CsFeI₃ in C2/c
functional: r2SCAN+U+rVV10
first moment of the normalized cesium partial phonon density of states: 42 cm^-1
first moment of the normalized iron partial phonon density of states: 126 cm^-1
first moment of the normalized iodine partial phonon density of states: 72 cm^-1

BaSr₃Sb₂O in I4mm
functional: r2SCAN+rVV10
first moment of the normalized barium partial phonon density of states: 79 cm^-1
first moment of the normalized strontium partial phonon density of states: 115 cm^-1
first moment of the normalized antimony partial phonon density of states: 95 cm^-1
first moment of the normalized oxygen partial phonon density of states: 288 cm^-1

Mn₇Pd₉ in I4/mmm
functional: DFT (r2SCAN)
first moment of the normalized manganese partial phonon density of states: 180 cm^-1
first moment of the normalized palladium partial phonon density of states: 137 cm^-1

UH₄C₈O₆ in P1̄
functional: r2SCAN+rVV10
first moment of the normalized uranium partial phonon density of states: 138 cm^-1
first moment of the normalized hydrogen partial phonon density of states: 1668 cm^-1
first moment of the normalized carbon partial phonon density of states: 893 cm^-1
first moment of the normalized oxygen partial phonon density of states: 470 cm^-1

FeGe2 in I4/mcm
functional: DFT (r2SCAN)
first moment of the normalized iron partial phonon density of states: 217 cm^-1
first moment of the normalized germanium partial phonon density of states: 154 cm^-1

GeV₄Se₄S₄ in F4̄3m
functional: DFT (r2SCAN)
arithmetic mean of the phonon frequencies: 214 cm^-1
Debye temp. (from avg. phonon frequency): 411 K
width of the widest forbidden frequency range between phonon bands: 40 cm^-1
energy of zero-point lattice vibrations: 39.8 meV per atom
specific heat capacity at constant volume c_V (T = 298 K): 0.406 kJ/(kg K)

Ca₅Ga₃ in I4/mcm
functional: DFT (r2SCAN)
first moment of the normalized calcium partial phonon density of states: 137 cm^-1
first moment of the normalized gallium partial phonon density of states: 109 cm^-1

CrBe₂ in P6₃/mmc
functional: DFT (r2SCAN)
first moment of the normalized chromium partial phonon density of states: 242 cm^-1
first moment of the normalized beryllium partial phonon density of states: 546 cm^-1

SrPbGeO₄ in P2₁2₁2₁
functional: DFT (r2SCAN)
first moment of the normalized strontium partial phonon density of states: 138 cm^-1
first moment of the normalized lead partial phonon density of states: 84 cm^-1
first moment of the normalized germanium partial phonon density of states: 296 cm^-1
first moment of the normalized oxygen partial phonon density of states: 404 cm^-1

W3Mo in Immm
functional: DFT (r2SCAN)
first moment of the normalized tungsten partial phonon density of states: 158 cm^-1
first moment of the normalized molybdenum partial phonon density of states: 219 cm^-1

TlBa2(OH)7 in C2/c
functional: DFT (r2SCAN)
first moment of the normalized thallium partial phonon density of states: 101 cm^-1
first moment of the normalized barium partial phonon density of states: 94 cm^-1
first moment of the normalized oxygen partial phonon density of states: 325 cm^-1
first moment of the normalized hydrogen partial phonon density of states: 1625 cm^-1

saltonseaite (K₃NaMnCl₆) in R3̄c
functional: r2SCAN+U+rVV10
first moment of the normalized potassium partial phonon density of states: 113 cm^-1
first moment of the normalized sodium partial phonon density of states: 154 cm^-1
first moment of the normalized manganese partial phonon density of states: 156 cm^-1
first moment of the normalized chlorine partial phonon density of states: 145 cm^-1

AgSe₃I in Pmna
functional: r2SCAN+rVV10
first moment of the normalized silver partial phonon density of states: 72 cm^-1
first moment of the normalized selenium partial phonon density of states: 141 cm^-1
first moment of the normalized iodine partial phonon density of states: 71 cm^-1

Cs₄FeO₃ in P1̄
functional: r2SCAN+U+rVV10
first moment of the normalized cesium partial phonon density of states: 69 cm^-1
first moment of the normalized iron partial phonon density of states: 214 cm^-1
first moment of the normalized oxygen partial phonon density of states: 278 cm^-1

Cs₃Mo₂O₇Br in P6₃/mmc
functional: DFT (r2SCAN)
first moment of the normalized cesium partial phonon density of states: 61 cm^-1
first moment of the normalized molybdenum partial phonon density of states: 284 cm^-1
first moment of the normalized oxygen partial phonon density of states: 409 cm^-1
first moment of the normalized bromine partial phonon density of states: 68 cm^-1

CdBe₂Se₃ in Fdd2
functional: DFT (r2SCAN)
first moment of the normalized cadmium partial phonon density of states: 109 cm^-1
first moment of the normalized beryllium partial phonon density of states: 433 cm^-1
first moment of the normalized selenium partial phonon density of states: 161 cm^-1

Pr2TiO5 in Pnma
functional: DFT (r2SCAN)
first moment of the normalized praseodymium partial phonon density of states: 141 cm^-1
first moment of the normalized titanium partial phonon density of states: 350 cm^-1
first moment of the normalized oxygen partial phonon density of states: 406 cm^-1

TlSrVO₄ in P2₁2₁2₁
functional: DFT (r2SCAN)
first moment of the normalized thallium partial phonon density of states: 57 cm^-1
first moment of the normalized strontium partial phonon density of states: 123 cm^-1
first moment of the normalized vanadium partial phonon density of states: 414 cm^-1
first moment of the normalized oxygen partial phonon density of states: 388 cm^-1

NiMnSe₂ in P3̄m1
functional: DFT (r2SCAN)
first moment of the normalized nickel partial phonon density of states: 148 cm^-1
first moment of the normalized manganese partial phonon density of states: 140 cm^-1
first moment of the normalized selenium partial phonon density of states: 145 cm^-1

CsMnP in P4/nmm
functional: r2SCAN+rVV10
first moment of the normalized cesium partial phonon density of states: 68 cm^-1
first moment of the normalized manganese partial phonon density of states: 171 cm^-1
first moment of the normalized phosphorus partial phonon density of states: 238 cm^-1

Fe₂AlB₂ in Cmmm
functional: DFT (r2SCAN)
first moment of the normalized iron partial phonon density of states: 261 cm^-1
first moment of the normalized aluminum partial phonon density of states: 314 cm^-1
first moment of the normalized boron partial phonon density of states: 620 cm^-1

Mg₃₀ZnFeO₃₂ in P4/mmm
functional: r2SCAN+U
first moment of the normalized magnesium partial phonon density of states: 350 cm^-1
first moment of the normalized zinc partial phonon density of states: 184 cm^-1
first moment of the normalized iron partial phonon density of states: 232 cm^-1
first moment of the normalized oxygen partial phonon density of states: 445 cm^-1

ordered Ta₀.₅Nb₀.₅VO₃ in R3
functional: r2SCAN+U
first moment of the normalized tantalum partial phonon density of states: 163 cm^-1
first moment of the normalized niobium partial phonon density of states: 208 cm^-1
first moment of the normalized vanadium partial phonon density of states: 254 cm^-1
first moment of the normalized oxygen partial phonon density of states: 435 cm^-1

Sr2YMnS5 in Cmc21
functional: DFT (r2SCAN)
first moment of the normalized strontium partial phonon density of states: 105 cm^-1
first moment of the normalized yttrium partial phonon density of states: 144 cm^-1
first moment of the normalized manganese partial phonon density of states: 193 cm^-1
first moment of the normalized sulfur partial phonon density of states: 206 cm^-1